Task: estimate the PET-MAD-S 1.6 (machine-learned potential) result for Ti2Nb2C3 (C2/m, #12).
Answer: conventional cell volume (14 atoms) 167.9 Å³